Simulation summary

Br6 Ni1 Pd1 (space group R$\bar{3}$)
functional: DFT-r2SCAN
remark: not the ground state; without LO-TO splitting
highest phonon wavenumber at q = 0 (without LO–TO splitting): 226 1/cm

Au7 In3 (space group P$\bar{3}$c1), Cu at the Au position (next to 7 Au and 3 In), substituted fraction x = 1/42
functional: PET-MAD-S 1.6 (machine-learned potential)
substitutional energy: 0.1 eV

Br1 Cs1 Te2 Th1 (space group P2$_{1}$/m)
functional: r2SCAN+rVV10
energy above the hull (EAH): 48 meV atom⁻¹
crystal binding energy relative to isolated atoms: 4.35 eV per atom
ρ: 5.38 g/cc
formation energy E$_{f}$ calculated with spin–orbit coupling (SOC): -1.629 eV per atom

Ag1 Ba1 Bi1 Te3 (space group P2$_{1}$/m), conduction-band electrons
functional: r2SCAN + SOC
remark: The undoped crystal's own electrons and holes change the coefficient by 10 μV/K or more up to 10¹⁹ per cm³ at 600 K and up to 10²⁰ at 900 K, and the second set's often at heavier doping and lower temperature too. Those values hang on the gap, and on giving electrons and holes the same relaxation time. r2SCAN usually makes a gap too narrow. HSE06 gives these bands a gap of 0.54 eV
Seebeck coefficient (1e+18 cm⁻³ doping, 600 K): -184 uV/K
Seebeck coefficient (1e+19 cm⁻³ doping, 600 K): -249 uV/K
Seebeck coefficient (1e+20 cm⁻³ doping, 600 K): -119 uV/K

Mg1 Rh2 Si2 Y1 (space group P$\bar{3}$m1)
functional: DFT-r2SCAN
optical dielectric constant (real part, 633 nm): 3.6
imaginary permittivity ε″ at 633 nm: 12

Al3 Nb12 Ti1 (space group Pmmm)
functional: DFT-r2SCAN
ρ: 7.36 g/cc
decomposition energy (negative if stable): 15 meV atom⁻¹
crystal binding energy relative to isolated atoms: 5.96 eV per atom
total DOS at the Fermi energy: 1.16 per eV per atom

Ba1 F6 Nb1 (space group R$\bar{3}$m)
functional: r2SCAN + SOC
spin magnetization: 0.10 T

Ac1 Pa1 Rb2 Te4 (space group P2/m)
functional: r2SCAN+rVV10
ΔH$_{f}$: -1.4 eV per atom